monoclinic SnBiAs (C2/m) by r2SCAN+rVV10 => real part of the dielectric function at 633 nm 7.3, imaginary permittivity ε″ at 633 nm 23
Ba2Pt4Ga3Bi (P-4m2) by r2SCAN => real part of the dielectric function at 633 nm -12, imaginary permittivity ε″ at 633 nm 16
rhombohedral LaHfAs2 (R-3m) by r2SCAN => real part of the dielectric function at 633 nm 9.0, imaginary permittivity ε″ at 633 nm 7.6
monoclinic Pd2Cu5Au5 (C2/m) by r2SCAN => real part of the dielectric function at 633 nm -10, imaginary permittivity ε″ at 633 nm 13
monoclinic Pd8CuZn2 (C2/m) by r2SCAN => real part of the dielectric function at 633 nm -9.9, imaginary permittivity ε″ at 633 nm 20
Cu2(SeH)Se (C2/m) by r2SCAN+rVV10 => real part of the dielectric function at 633 nm 1.9, imaginary permittivity ε″ at 633 nm 1.8
rhombohedral AuSb2Te (R-3m) by r2SCAN+rVV10 => real part of the dielectric function at 633 nm -31, imaginary permittivity ε″ at 633 nm 12
Sc6C2ON2 (C2/m) by r2SCAN => real part of the dielectric function at 633 nm 6.5, imaginary permittivity ε″ at 633 nm 8.9
Y2Ga3Al3 (Pmmm) by r2SCAN => real part of the dielectric function at 633 nm -0.64, imaginary permittivity ε″ at 633 nm 44
orthorhombic LaRu2SiC (Cmcm) by r2SCAN => real part of the dielectric function at 633 nm 2.4, imaginary permittivity ε″ at 633 nm 19
hexagonal BaMgAg3 (P6_3/mmc) by r2SCAN => real part of the dielectric function at 633 nm -12, imaginary permittivity ε″ at 633 nm 14
ErPdP (Pnma) by r2SCAN => real part of the dielectric function at 633 nm 16, imaginary permittivity ε″ at 633 nm 15
tetragonal V2MoAl (P4/mmm) by r2SCAN => real part of the dielectric function at 633 nm 11, imaginary permittivity ε″ at 633 nm 28
Sc8CTe4S3 (R-3m) by r2SCAN => real part of the dielectric function at 633 nm 4.2, imaginary permittivity ε″ at 633 nm 10
cubic Ta6PtAl (Pm-3) by r2SCAN => real part of the dielectric function at 633 nm -3.5, imaginary permittivity ε″ at 633 nm 33
Y4IrGe8 (Pmm2) by r2SCAN => real part of the dielectric function at 633 nm 0.45, imaginary permittivity ε″ at 633 nm 14
Au2In3Ga9 (Immm) by r2SCAN => real part of the dielectric function at 633 nm -33, imaginary permittivity ε″ at 633 nm 35
hexagonal ZrNi2Ga3 (P6/mmm) by r2SCAN => real part of the dielectric function at 633 nm 5.0, imaginary permittivity ε″ at 633 nm 20
tetragonal Sr2PdO4 (I4/mmm) by r2SCAN => real part of the dielectric function at 633 nm 2.3, imaginary permittivity ε″ at 633 nm 3.2
trigonal Y2PdAl6 (P-3m1) by r2SCAN => real part of the dielectric function at 633 nm -1.9, imaginary permittivity ε″ at 633 nm 21
hexagonal Zr7Ru3 (P6_3mc) by r2SCAN => real part of the dielectric function at 633 nm 0.00, imaginary permittivity ε″ at 633 nm 31
orthorhombic Sc6Mg5Ag (Cmmm) by r2SCAN => real part of the dielectric function at 633 nm -4.0, imaginary permittivity ε″ at 633 nm 17
orthorhombic BaSrRhP (Amm2) by r2SCAN+rVV10 => real part of the dielectric function at 633 nm 11, imaginary permittivity ε″ at 633 nm 21
rhombohedral Fe6CoPt (R-3m) by r2SCAN => real part of the dielectric function at 633 nm -4.1, imaginary permittivity ε″ at 633 nm 20